1. O1 V8 (P42/mnm, No. 136): PET-OMAD-S (machine-learned potential) volume of the conventional unit cell 219.4 Å³, number of formula units Z 2, volume per atom 12.19 Å³
2. Fe3 Mn1 (C2/m, No. 12): PET-OMat-S (machine-learned potential) (remark: doubtful) cell volume (Z = 2) 85.41 Å³
3. titanium(IV) sulfide (TiS2) (P63mc, No. 186): optPBE-vdW unit cell volume (Z = 2) 121.7 Å³
4. PdSn3 (Pmmn): PET-OMat-S (machine-learned potential) (remark: doubtful: it relaxed to a cell whose proportions differ from the given one's by over 8%) volume of the unit cell (8 atoms) 193.7 Å³, volume per atom 24.21 Å³
5. Si2 Ta1 Zr1 (Cmmm, No. 65): PET-MAD-S 1.6 (machine-learned potential) volume of the unit cell 135.8 Å³, number of formula units Z 2
6. La1 O2 Sb1 Y1 (I4mm, No. 107): r2SCAN volume of the conventional unit cell 212.9 Å³, number of formula units Z 2, volume per atom 21.29 Å³
7. Al3 B1 N2 Sb2 (Cm, No. 8): HSE06 unit cell volume (Z = 2) 253.4 Å³
8. ferroelectric orthorhombic zirconium oxide: SevenNet-0 (machine-learned potential) unit cell volume 141.4 Å³, number of atoms in the cell 12, volume per atom 11.79 Å³
9. Co1 Mn1 Ni2 Pt2 (P2/m, No. 10): PET-OMat-S (machine-learned potential) volume of the unit cell 77.71 Å³, number of atoms in the cell 6
10. Cd1 Cl6 Cr1 Tl1 (P312, No. 149): PBEsol cell volume V 248.0 Å³, number of formula units Z 1, volume per atom 27.56 Å³
11. Cd3 Ga2 Te6 (C2, No. 5): r2SCAN+rVV10 cell volume (22 atoms) 724.0 Å³
12. Pt1 Si2 Zr1 (R-3m, No. 166): HSE06 volume of the unit cell (hexagonal axes, 12 atoms) 195.2 Å³